Computed values

Q: What does r2SCAN give for ScNi2In2 (space group P4/nmm)?
A: The ω$_p$ is 3.91 eV, the root-mean-square Fermi velocity is 4.32 ×10⁵ m/s, the λ × ρ$_0$ is 14.6 ×10⁻¹⁶ Ω m², the lowest plasma frequency ω$_p$ is 2.09 eV, the Drude plasma energy (maximum over directions) is 4.55 eV and the ρ × λ (best axis) is 10.8 ×10⁻¹⁶ Ω m².

Q: What does HSE06 give for sodium calcium lutetium hydride (NaCaLuH$_6$) (space group #174) (+0.8% biaxial strain in the (11-20) plane)?
A: The unit cell dimension a is 5.800 Å, the lattice constant c is 3.433 Å, the ρ is 4.077 g/cm³, the average nearest-neighbour interatomic distance is 2.198 Å, the minimum first-shell distance around H is 2.169 Å and the maximum first-shell bond length around hydrogen is 2.622 Å.